Computed values

[r2SCAN] La3IrC4 (C2/m): plasma frequency = 2.09 eV, rms Fermi velocity = 3.94 ×10⁵ m/s, resistivity times mean free path = 46.7 ×10⁻¹⁶ Ω m², lowest plasma frequency = 1.71 eV, highest plasma frequency = 2.68 eV, resistivity times mean free path along best axis = 29.7 ×10⁻¹⁶ Ω m²
[r2SCAN] cubic C4HfNb3 (Pm-3m): plasma frequency = 6.62 eV, rms Fermi velocity = 7.85 ×10⁵ m/s, resistivity times mean free path = 8.87 ×10⁻¹⁶ Ω m²
[r2SCAN+rVV10] GeTe2 (C2/c): plasma frequency = 0.84 eV, rms Fermi velocity = 3.48 ×10⁵ m/s, resistivity times mean free path = 253 ×10⁻¹⁶ Ω m², lowest plasma frequency = 0.70 eV, highest plasma frequency = 1.04 eV, resistivity times mean free path along best axis = 168 ×10⁻¹⁶ Ω m²
[r2SCAN] tetragonal Al8Fe4U (I4/mmm): plasma frequency = 2.45 eV, rms Fermi velocity = 2.53 ×10⁵ m/s, resistivity times mean free path = 22.1 ×10⁻¹⁶ Ω m², lowest plasma frequency = 2.39 eV, highest plasma frequency = 2.58 eV, resistivity times mean free path along best axis = 20.0 ×10⁻¹⁶ Ω m²
[r2SCAN] cubic CoNiSnZr (F-43m): plasma frequency = 1.87 eV, rms Fermi velocity = 2.36 ×10⁵ m/s, resistivity times mean free path = 37.6 ×10⁻¹⁶ Ω m²
[r2SCAN] ScCu2Si (Cmcm): plasma frequency = 4.37 eV, rms Fermi velocity = 5.22 ×10⁵ m/s, resistivity times mean free path = 14.2 ×10⁻¹⁶ Ω m², lowest plasma frequency = 3.59 eV, highest plasma frequency = 5.18 eV, resistivity times mean free path along best axis = 10.7 ×10⁻¹⁶ Ω m²
[r2SCAN] W7Mo4Cr (P1): plasma frequency = 5.12 eV, rms Fermi velocity = 5.75 ×10⁵ m/s, resistivity times mean free path = 11.7 ×10⁻¹⁶ Ω m², lowest plasma frequency = 4.81 eV, highest plasma frequency = 5.40 eV, resistivity times mean free path along best axis = 10.7 ×10⁻¹⁶ Ω m²
[r2SCAN+rVV10] triclinic S8SrTa4 (P-1): plasma frequency = 2.35 eV, rms Fermi velocity = 3.44 ×10⁵ m/s, resistivity times mean free path = 32.0 ×10⁻¹⁶ Ω m², lowest plasma frequency = 0.36 eV, highest plasma frequency = 3.22 eV, resistivity times mean free path along best axis = 17.4 ×10⁻¹⁶ Ω m²
[r2SCAN] orthorhombic IrSiY2 (Amm2): plasma frequency = 3.14 eV, rms Fermi velocity = 3.82 ×10⁵ m/s, resistivity times mean free path = 20.9 ×10⁻¹⁶ Ω m², lowest plasma frequency = 1.85 eV, highest plasma frequency = 3.79 eV, resistivity times mean free path along best axis = 15.7 ×10⁻¹⁶ Ω m²
[r2SCAN] ScZr4Ru5 (P4/mmm): plasma frequency = 4.54 eV, rms Fermi velocity = 7.08 ×10⁵ m/s, resistivity times mean free path = 18.0 ×10⁻¹⁶ Ω m², lowest plasma frequency = 4.01 eV, highest plasma frequency = 4.78 eV, resistivity times mean free path along best axis = 16.0 ×10⁻¹⁶ Ω m²
[r2SCAN] Pd8AsP2 (C2/m): plasma frequency = 3.88 eV, rms Fermi velocity = 5.27 ×10⁵ m/s, resistivity times mean free path = 18.3 ×10⁻¹⁶ Ω m², lowest plasma frequency = 3.08 eV, highest plasma frequency = 4.23 eV, resistivity times mean free path along best axis = 15.0 ×10⁻¹⁶ Ω m²
[r2SCAN] monoclinic GeSi2Sr2 (C2/m): plasma frequency = 3.01 eV, rms Fermi velocity = 4.79 ×10⁵ m/s, resistivity times mean free path = 29.6 ×10⁻¹⁶ Ω m², lowest plasma frequency = 1.62 eV, highest plasma frequency = 4.34 eV, resistivity times mean free path along best axis = 16.4 ×10⁻¹⁶ Ω m²
[r2SCAN] monoclinic Pd3ScSi2 (C2/m): plasma frequency = 2.93 eV, rms Fermi velocity = 3.14 ×10⁵ m/s, resistivity times mean free path = 20.5 ×10⁻¹⁶ Ω m², lowest plasma frequency = 2.42 eV, highest plasma frequency = 3.38 eV, resistivity times mean free path along best axis = 15.6 ×10⁻¹⁶ Ω m²
[r2SCAN] cubic Rh7Sb6Sc4 (Im-3m): plasma frequency = 2.47 eV, rms Fermi velocity = 2.93 ×10⁵ m/s, resistivity times mean free path = 24.5 ×10⁻¹⁶ Ω m²
[r2SCAN+rVV10] RbRhIrSb2 (I-4m2): plasma frequency = 3.16 eV, rms Fermi velocity = 5.80 ×10⁵ m/s, resistivity times mean free path = 29.4 ×10⁻¹⁶ Ω m², lowest plasma frequency = 1.85 eV, highest plasma frequency = 3.64 eV, resistivity times mean free path along best axis = 22.0 ×10⁻¹⁶ Ω m²
[r2SCAN+U] tetragonal NiO6PtTa (P42nm): plasma frequency = 0.87 eV, rms Fermi velocity = 1.08 ×10⁵ m/s, resistivity times mean free path = 76.0 ×10⁻¹⁶ Ω m², lowest plasma frequency = 0.84 eV, highest plasma frequency = 0.92 eV, resistivity times mean free path along best axis = 64.8 ×10⁻¹⁶ Ω m²
[r2SCAN] tetragonal Au2Gd5Sb (I4/mcm): plasma frequency = 2.18 eV, rms Fermi velocity = 2.35 ×10⁵ m/s, resistivity times mean free path = 27.4 ×10⁻¹⁶ Ω m², lowest plasma frequency = 1.65 eV, highest plasma frequency = 2.40 eV, resistivity times mean free path along best axis = 23.9 ×10⁻¹⁶ Ω m²
[r2SCAN] LaCu2GaP (I4mm): plasma frequency = 3.86 eV, rms Fermi velocity = 6.05 ×10⁵ m/s, resistivity times mean free path = 20.8 ×10⁻¹⁶ Ω m², lowest plasma frequency = 2.97 eV, highest plasma frequency = 4.24 eV, resistivity times mean free path along best axis = 18.3 ×10⁻¹⁶ Ω m²
[r2SCAN] cubic BiZr7 (Fm-3m): plasma frequency = 4.45 eV, rms Fermi velocity = 3.59 ×10⁵ m/s, resistivity times mean free path = 9.99 ×10⁻¹⁶ Ω m²
[r2SCAN] AgTeSe2 (I4mm): plasma frequency = 5.88 eV, rms Fermi velocity = 10.1 ×10⁵ m/s, resistivity times mean free path = 18.3 ×10⁻¹⁶ Ω m², lowest plasma frequency = 0.56 eV, highest plasma frequency = 7.19 eV, resistivity times mean free path along best axis = 12.3 ×10⁻¹⁶ Ω m²
[r2SCAN] tetragonal CaCrNiP2 (I-4m2): plasma frequency = 2.89 eV, rms Fermi velocity = 4.67 ×10⁵ m/s, resistivity times mean free path = 29.5 ×10⁻¹⁶ Ω m², lowest plasma frequency = 2.79 eV, highest plasma frequency = 3.08 eV, resistivity times mean free path along best axis = 25.9 ×10⁻¹⁶ Ω m²
[r2SCAN] monoclinic RhTa5 (C2/m): plasma frequency = 5.47 eV, rms Fermi velocity = 5.93 ×10⁵ m/s, resistivity times mean free path = 10.5 ×10⁻¹⁶ Ω m², lowest plasma frequency = 4.74 eV, highest plasma frequency = 5.81 eV, resistivity times mean free path along best axis = 9.14 ×10⁻¹⁶ Ω m²
[r2SCAN] tetragonal AsBa2Ge3Pt4 (P-4m2): plasma frequency = 4.21 eV, rms Fermi velocity = 5.50 ×10⁵ m/s, resistivity times mean free path = 16.2 ×10⁻¹⁶ Ω m², lowest plasma frequency = 1.98 eV, highest plasma frequency = 4.96 eV, resistivity times mean free path along best axis = 11.4 ×10⁻¹⁶ Ω m²
[r2SCAN+rVV10] Ni5GeTe2 (I4/mmm): plasma frequency = 3.20 eV, rms Fermi velocity = 3.73 ×10⁵ m/s, resistivity times mean free path = 19.6 ×10⁻¹⁶ Ω m², lowest plasma frequency = 1.04 eV, highest plasma frequency = 3.85 eV, resistivity times mean free path along best axis = 13.7 ×10⁻¹⁶ Ω m²
[r2SCAN] hexagonal CaSn6Ta6 (P6/mmm): plasma frequency = 2.71 eV, rms Fermi velocity = 4.13 ×10⁵ m/s, resistivity times mean free path = 30.1 ×10⁻¹⁶ Ω m², lowest plasma frequency = 1.92 eV, highest plasma frequency = 3.03 eV, resistivity times mean free path along best axis = 24.8 ×10⁻¹⁶ Ω m²
[r2SCAN] orthorhombic Ga4La2Y (Immm): plasma frequency = 2.69 eV, rms Fermi velocity = 3.10 ×10⁵ m/s, resistivity times mean free path = 22.9 ×10⁻¹⁶ Ω m², lowest plasma frequency = 1.64 eV, highest plasma frequency = 3.46 eV, resistivity times mean free path along best axis = 14.4 ×10⁻¹⁶ Ω m²
[r2SCAN] tetragonal PdPt2Pu (P4/mmm): plasma frequency = 1.91 eV, rms Fermi velocity = 2.19 ×10⁵ m/s, resistivity times mean free path = 40.5 ×10⁻¹⁶ Ω m², lowest plasma frequency = 1.82 eV, highest plasma frequency = 1.96 eV, resistivity times mean free path along best axis = 40.5 ×10⁻¹⁶ Ω m²
[r2SCAN] orthorhombic Au4In2Y3 (Amm2): plasma frequency = 3.61 eV, rms Fermi velocity = 4.30 ×10⁵ m/s, resistivity times mean free path = 18.8 ×10⁻¹⁶ Ω m², lowest plasma frequency = 2.40 eV, highest plasma frequency = 5.08 eV, resistivity times mean free path along best axis = 9.65 ×10⁻¹⁶ Ω m²
[r2SCAN] hexagonal Ag2LaMg3 (P6/mmm): plasma frequency = 3.49 eV, rms Fermi velocity = 4.10 ×10⁵ m/s, resistivity times mean free path = 18.4 ×10⁻¹⁶ Ω m², lowest plasma frequency = 2.48 eV, highest plasma frequency = 4.92 eV, resistivity times mean free path along best axis = 9.58 ×10⁻¹⁶ Ω m²
[r2SCAN] monoclinic InPdSr4 (C2/c): plasma frequency = 1.92 eV, rms Fermi velocity = 2.96 ×10⁵ m/s, resistivity times mean free path = 42.8 ×10⁻¹⁶ Ω m², lowest plasma frequency = 1.85 eV, highest plasma frequency = 2.04 eV, resistivity times mean free path along best axis = 40.7 ×10⁻¹⁶ Ω m²
[r2SCAN] monoclinic AgMgZn3 (P21/m): plasma frequency = 6.26 eV, rms Fermi velocity = 9.29 ×10⁵ m/s, resistivity times mean free path = 12.7 ×10⁻¹⁶ Ω m², lowest plasma frequency = 5.29 eV, highest plasma frequency = 6.82 eV, resistivity times mean free path along best axis = 11.5 ×10⁻¹⁶ Ω m²
[r2SCAN] Mn2Pd8S (Immm): plasma frequency = 2.74 eV, rms Fermi velocity = 3.51 ×10⁵ m/s, resistivity times mean free path = 25.0 ×10⁻¹⁶ Ω m², lowest plasma frequency = 1.87 eV, highest plasma frequency = 3.11 eV, resistivity times mean free path along best axis = 20.0 ×10⁻¹⁶ Ω m²